SiPF7 [P2_13, #198] | DFT-r2SCAN | K_0 6 GPa
scandium aluminate (ScAlO3) [R-3, #148] | DFT-r2SCAN | K_0 217 GPa [expt.: ScAlO3 (GdFeO3-type perovskite, Pnma): bulk modulus 218 GPa (isothermal, from high-pressure compression)]